First-principles data

Calculations on a H interstitial neighboring a H interstitial in cubic CaF2 in Fm-3m with HSE06 hybrid DFT yield a metastable trap level E_t − E_v (-1/-2) of 5.84 eV and a metastable trap depth E_c − E_t (-1/-2) of 3.61 eV. With r2SCAN + spin-orbit coupling, we obtain for orthorhombic ordered Sn0.25Ge0.75Te in Pmn21 (remark: The undoped crystal's own electrons and holes change the coefficient by 10 μV/K or more up to 10¹⁸ per cm³ at 600 K and up to 10¹⁹ at 900 K, and the second set's often at heavier doping and lower temperature too. Those values hang on the gap, and on giving electrons and holes the same relaxation time. r2SCAN usually makes a gap too narrow. HSE06 gives these bands a gap of 0.64 eV) an intrinsic electron or hole concentration at 300 K of 9.4e+14 cm^-3, an intrinsic electron or hole concentration at 600 K of 5.3e+17 cm^-3 and an intrinsic electron or hole concentration at 900 K of 6.8e+18 cm^-3. With r2SCAN+U, we obtain for rhombohedral Ni2MnFe3P6O24 in R3 an ω_p of 0.70 eV, an rms Fermi velocity ⟨v_F²⟩^(1/2) of 0.94 ×10⁵ m/s, a ρ_0 × λ of 99.6 ×10⁻¹⁶ Ω m², a smallest principal plasma frequency of 0.49 eV, an ω_p,max of 0.78 eV and a resistivity × MFP along the best axis of 81.3 ×10⁻¹⁶ Ω m². With r2SCAN meta-GGA, we obtain for orthorhombic Ag2SrBSe4 in I222 a position of the reflectivity dip of 630 nm and a dip reflectance of 12 %. Calculations on rhombohedral Bi3CaO6 in R-3 with r2SCAN+rVV10, from the optical spectrum yield an intraband plasma frequency of 2.74 eV. Calculations on monoclinic ordered InAs0.8P0.2 in P21 with r2SCAN+rVV10 yield a cell volume per atom of 28 Å³/atom. With r2SCAN meta-GGA, we obtain for CuZnSb2 in Amm2 a position of the reflectivity dip of 400 nm and a dip reflectance of 43 %. With r2SCAN+D3(BJ), we obtain for orthorhombic SeO2Cl2 in Fdd2 (pressurized to 4 GPa) a largest Se–ligand distance in the first coordination shell of 1.604 angstrom and a volume change of -17.47 %. Experimentally, Na2Se (Fm-3m) has a formation enthalpy of -341.4 kJ/mol, or -1.179 eV/atom (298 K). With DFT (PBE), we obtain for antifluorite Na2Se a ΔH_f of -1.1 eV per atom. Experiment gives AlF3 (R-3c) a density of 3.197 g/cm³ (293 K) and a cohesive energy of 5.35 eV per atom (heats of formation). Calculations on orthorhombic AlF3 in Cmmm with r2SCAN meta-GGA yield a ρ_calc of 2.53 g/cm³, a decomposition energy ΔE_d (compound minus competing phases) of 32 meV atom⁻¹ and an E_coh of 5.40 eV per atom. With r2SCAN+rVV10, we obtain for triclinic AlHTe in P1 a closest H–H contact distance of 0.74 angstrom, a closest Al–Al contact distance of 2.56 angstrom and a nearest-neighbour bond length d(Al–Te) of 2.67 angstrom. With HSE06 hybrid DFT, we obtain for tetragonal RuW4Ta5(110) surface in P4/mmm (thickness t = 4.5 Å) a calculated bandgap of 0.0 eV. With MS0, we obtain for hexagonal Ir6HfGe6 in P6/mmm a density of electronic states g(E) within roughly 0.4 eV on either side of the Fermi level of 0.266 states/eV per atom. With DD-RSH-CAM with spin-orbit coupling, we obtain for rhombohedral ordered Ga0.5Al0.5Sb in R3m a calculated E_g^dir − E_g (DD-RSH-CAM) of 0.00 eV. Calculations on hole carriers in rhombohedral Bi2Sb2S3 in R-3m with HSE06 + spin-orbit coupling yield a thermoelectric power at 600 K and a carrier density of 1e+18 cm⁻³ of 4 uV/K, a thermoelectric power at 600 K and a carrier density of 1e+19 cm⁻³ of 172 uV/K, a thermoelectric power at 600 K and a carrier density of 1e+20 cm⁻³ of 178 uV/K and a thermoelectric power at 600 K and a carrier density of 1e+21 cm⁻³ of 40 uV/K. Calculations on the 4H-SiC (000-1)–Sc5Si3 interface with r2SCAN with HSE06 band edges (remark: this method failed its lab check) yield a barrier height Φ_Bn of 1.17 eV and a barrier height Φ_Bp of 1.96 eV. With r2SCAN meta-GGA, we obtain for SrZrP2 in R-3m a cell volume per atom of 23 Å³/atom. With r2SCAN's bands fitted to HSE06's (with spin-orbit coupling), we obtain for hexagonal BiSr3N in P63/mmc (temperature: 600, bands: hse06, carriers: holes, doping: 19) an input bandgap (HSE06+SOC) of 0.76 eV. With r2SCAN meta-GGA, we obtain for YZr2Rh3 in P4/mmm an average Bader volume per Y atom of 15.3 Å3, an average Bader volume per Zr atom of 13.2 Å3 and an average Bader volume per Rh atom of 23.2 Å3. Calculations on HfSSe on Mo0.5W0.5Te2 with r2SCAN+rVV10 (remark: unreliable, as it has next to no gap) yield an interface binding energy of 15.7 meV/Å^2, an interface spacing of 3.67 angstrom and an interface dipole of 0.145 eV. Calculations on P42/mnm RuO2(110) on P-6m2 WN(10-10) with r2SCAN+rVV10 yield a work of separation W_sep of 1.90 J m-2, a shortest nearest-neighbor distance across the interface of 1.80 angstrom and a Φ(RuO2) − Φ(WN) of 0.44 eV. Calculations on SrBi2SnO6 in R3 (-1.6% biaxial strain in the (10-10) plane) with r2SCAN meta-GGA yield a cell volume per atom of 16 Å³/atom. Calculations on monoclinic WSr3O6 in P21/c with r2SCAN+U yield an elastic shear modulus of 54 GPa and a Young's modulus of elasticity of 137 GPa. With HSE06 hybrid DFT, we obtain for B on Si's site next to P on Si's site in zinc-blende SiGe in F-43m (an ordered alloy) (remark: B_Si–P_Si(0) can rearrange into a lower defect; B_Si(-1) can rearrange into a lower defect; P_Si(+1) can rearrange into a lower defect) an association energy for (B(Si)-P(Si))^{×} from B(Si)′ + P(Si)^{•} (energy released on pairing) of 0.31 eV.